DFT results

crystal	symmetry	system	measured	theory	remark	result
Sr2Ni3CuSi2	P3m1	(10-10)-oriented surface, terminated by half a plane of SrNi2, with 2 Si beneath	-	r²SCAN	-	electron work function 3.28 eV
Ti6In2CO	Fm-3m	-	-	r²SCAN	-	absolute value of eQV_zz/h at the indium nucleus 8.92 MHz; maximum indium nuclear quadrupole resonance (NQR) frequency 1.48 MHz; principal EFG component Vzz at the C site -0.56 ×10²¹ V/m²; EFG asymmetry parameter η at the C site 0.00; principal EFG component Vzz at the O site -1.99 ×10²¹ V/m²; EFG asymmetry parameter η at the O site 0.00
LiDyTe2	P-3m1	-	-	r2SCAN+rVV10	4f levels left out	ΔE_hull 0.0 meV/atom; theoretical density 6.27 g/cm³; formation energy E_f calculated with spin–orbit coupling (SOC) -1.512 eV/atom
GeSi2P4	P-42m	-	-	r2SCAN+rVV10	-	ΔHf -0.09 eV/atom
MnNbVO6	Pca21	-	-	r2SCAN+U	-	absolute difference between majority- and minority-spin VBM energies 1.34 eV; energy separation between the spin-up and spin-down conduction band minima 0.34 eV
lanthanum orthotellurate	P212121	T = 600 K	-	r²SCAN	-	lattice contribution to the thermal conductivity parallel to a 1.8 W/(m K); lattice thermal conductivity κl in the b direction 1.7 W/(m K); lattice thermal conductivity κl in the c direction 1.6 W/(m K)
WMoMn2P4	P-6m2	-	-	r²SCAN	-	magnetic moment 0.00 μB/atom
KZnSb	P-6m2	-	-	r²SCAN	signs depend on the cell's orientation	second-harmonic generation coefficient d22 163 pm/V
Bi2NiInO6	Pc	-	-	r2SCAN+U	-	magnetic moment 0.00 μB/atom
As2TeSe2	C2/m	-	-	r2SCAN+rVV10	-	heat capacity per unit mass at constant volume and 298 K 0.276 J/(g K)
BaPtTe	P63/mmc	T = 300 K	-	r2SCAN+rVV10	metallic, and in good metals electrons carry most of the heat; the lattice part leaves out scattering by electrons, so may be too high	κph 2.2 W/(m K); monoisotopic lattice thermal conductivity 2.2 W/(m K); lattice thermal conductivity of a polycrystal with 100 nm grains 1.5 W/(m K); lattice thermal diffusivity 1.5 mm²/s; heat capacity at constant volume (Cv) 1.42 MJ/(m³ K); heat-capacity-weighted anharmonic linewidth-to-frequency ratio in percent 2.6
NiBi3	Im-3	-	-	r2SCAN+rVV10	-	ε′(633 nm) -7.6; ε2 at 633 nm 24
Ce5C6Br3	C2/m	(20-1) surface, ending in Br over Ce and, on the other side, ending in C over C	-	r²SCAN	-	mean specific surface energy 0.66 J/m^2; directionally averaged mean tensile surface stress f -0.2 N/m
SrY3Ru	Pmma	-	-	r²SCAN	-	spontaneous magnetization 0.057 T; spin polarization ratio at the Fermi level 26 %
BaAu2In	Pnma	-	-	r²SCAN	-	plasma energy ħω_p 2.78 eV; r.m.s. Fermi speed 5.23 ×10⁵ m/s; λ × ρ0 36.9 ×10⁻¹⁶ Ω m²; plasma frequency along the direction where it is lowest 1.94 eV; maximum plasma frequency 3.53 eV; product of bulk resistivity and mean free path (ρ0λ) along the optimal axis 24.6 ×10⁻¹⁶ Ω m²
BaSr5O6	C2/m	at 300 K	-	r²SCAN	-	ω at 50% κph accumulation 47 cm-1; ω at 90% κph accumulation 148 cm-1
Dy3Co2Ge4	C2/m	-	-	r²SCAN	-	average Bader volume per Dy atom 16.7 Å³; average Bader volume per Co atom 14.6 Å³; average Bader volume per Ge atom 22.1 Å³
EuAuIn2	Cmcm	-	-	r²SCAN	-	bulk modulus B 61 GPa
MgRuSi	Pnma	-	-	r²SCAN	-	mean atomic volume 15.3 Å³/atom
Cu2MnSnSe3S	Cm	-	-	r²SCAN	-	stiffness matrix element C11 101 GPa; stiffness matrix element C12 34.4 GPa; stiffness matrix element C13 53.5 GPa; stiffness matrix element C22 104 GPa; stiffness matrix element C23 52.7 GPa; stiffness matrix element C33 82.8 GPa
CaCuO2	P4/mmm	(001) surface, ending in half a plane of CuO2 over Ca, from the bulk band edges	-	HSE	-	valence band maximum below the vacuum level 6.54 eV
YScB12	P4/mmm	-	-	r²SCAN	-	spectral reflectance R(λ) at 450 nm 31 %; spectral reflectance R(λ) at 550 nm 27 %; spectral reflectance R(λ) at 633 nm 14 %; spectral reflectance R(λ) at 650 nm 12 %
V4C2SSe	P-6m2	-	-	GGA-PBEsol	-	frequency of the lowest Γ-point optical mode (negative values denote imaginary frequencies) 116.5 cm-1; ρph(300 K) in the ab plane 35.54 μΩ cm; phonon-limited electrical resistivity ρc at room temperature 48.48 μΩ cm; dimensionless electron–phonon coupling λel-ph 0.544; electronic MFP λe (T = 300 K) 3.318 nm
LaNi2In5	Immm	-	-	r²SCAN	-	ΔHf -0.39 eV/atom
BaSe2	C2/c	As on Se's site, in the growth that favours it most	-	r2SCAN+rVV10 with HSE06 band edges	-	E_form (EF at midgap) 1.64 eV
BaIr2Si2	P21/c	(1 1 0)-oriented surface, Ba-terminated, with BaSi beneath	-	r²SCAN	-	surface energy 1.10 J/m^2
Hg0.5Mg0.5S0.5Te0.5/InP1−xSbx (x = 0.5) heterojunction, strained to InP0.5Sb0.5 (110)	-	-	-	HSE06 with spin–orbit coupling	this method failed a lab check: barrier for electrons	band offset CBM(InP0.5Sb0.5) − CBM(Hg0.5Mg0.5S0.5Te0.5) -0.027 eV
Ta3W5Mo4	C2/m	(2 0 -1)-oriented surface	-	GGA-PBEsol	-	surface energy 3.63 J/m^2
MgNa2SiSe4	I-42m	-	-	GGA-PBEsol	-	frequency of the lowest Γ-point optical mode (negative values denote imaginary frequencies) 50.36 cm-1; mean high-frequency relative permittivity 4.502; mean long-wavelength refractive index 2.122
2H-zinc sulfide	-	(10-10)-oriented surface, ZnS-terminated, with ZnS beneath, from the bulk band edges	ZnS (phase not stated): surface electron affinity = 3.82 eV (300 K)	r²SCAN	-	surface electron affinity (EA) 3.56 eV
Pm-3m ScPd3(100) on Pm-3m SrTiO3(100)	-	-	-	r2SCAN+rVV10	-	minimum interfacial distance 2.04 Å; interface dipole potential 2.82 eV
rubidium tetracyanoplatinate	Imma	electrons in the conduction band	-	HSE06 with spin–orbit coupling	-	maximum power factor divided by relaxation time at room temperature 8.0 ×10¹⁰ W/(m K² s); maximum power factor divided by relaxation time at 600 K 19 ×10¹⁰ W/(m K² s); maximum power factor divided by relaxation time at 900 K 28 ×10¹⁰ W/(m K² s)